crystal, space group, system, method, remark, result, observed
CdCl2, #166, -, r2SCAN+rVV10, without LO-TO splitting, highest zone-center phonon 233 cm⁻¹, -
La4NiCo3O12, #2, -, r2SCAN+U shifted to the HSE06 gap, -, calculated onset above band gap 0.39 eV; onset of direct absorption at 10 per μm 2.20 eV; direct absorption at 589 nm 4.8 per μm; efficiency of an ideal solar cell 0.5 μm thick by direct absorption 17.1 %, -
Ba2ScCl7, #4, -, r2SCAN + spin-orbit coupling, -, valence spin splitting 0.00 meV; conduction spin splitting 0.00 meV, -
TaMoN, #129, P = 1.5 GPa, DFT-PBEsol, -, density of states within about 0.2 eV of the Fermi level 0.264 states/eV per atom, -
SrPb3, Pm-3m, -, DFT-r2SCAN, -, formation energy -0.45 eV per atom, -
YbAlB4, #65, -, DFT-r2SCAN, -, calculated band gap with spin-orbit coupling 0.00 eV, "band gap 0 eV (β, a metal, no gap)"
TaCo2Ni, #123, -, DFT-PBEsol, -, longitudinal speed of sound in a polycrystal 5.937 km/s; transverse speed of sound in a polycrystal 3.319 km/s; elastic Debye temperature 484.8 K, -
Cu2ZnGeSe2S2, #31, 300 K, DFT-r2SCAN, -, lattice thermal conductivity 5.8 W/(m K); isotopically pure lattice thermal conductivity 5.9 W/(m K); lattice thermal conductivity in 100 nm grains 2.5 W/(m K); lattice thermal diffusivity 3.0 mm²/s; isochoric heat capacity 1.91 MJ/(m³ K); heat capacity weighted anharmonic linewidth percent of frequency 2.2, -
Cs2CdV2O6Cl2, Cm, -, DFT-r2SCAN, -, electron density of states mass 15 m_e; effective density of conduction states at 300 K 1.5e+21 per cm³; distance to the next conduction band 0.07 eV; hole mass 1.2 m_e; hole density of states mass 2.2 m_e; effective density of valence states at 300 K 8.2e+19 per cm³, -
LiLaBi, #194, -, r2SCAN+rVV10, -, interband ε2 (0.5 eV) 21; interband ε2 (0.75 eV) 21; interband ε2 (1 eV) 20; interband ε2 (1.25 eV) 15; interband ε2 (1.5 eV) 7.0; interband ε2 (2 eV) 8.1, -
Ca2ZnIn2, #38, -, DFT-r2SCAN, -, elastic constant (C11) 44.7 GPa; elastic constant (C12) 26.5 GPa; elastic constant (C13) 29.7 GPa; elastic constant (C22) 90.6 GPa; elastic constant (C23) 32.8 GPa; elastic constant (C33) 61.1 GPa, -
GaSnSe3, #162, (0001) plane strained biaxially by -0.75%, rVV10, -, lowest optical phonon at the zone centre (negative if imaginary) 27.57 cm⁻¹, -